Simulation summary

| Crystal | Space group | Functional | Calculated band gap [eV] |
|---|---|---|---|
| MnF2·2H2O | C2/m | HSE06 | 5.1 |
| H20N8O12P4 | P-1 | HSE06 | 6.9 |
| AuMo | P21/m | BEEF-vdW | 0.0 |
| F | Pbca | HSE06+D3(BJ) | 5.8 |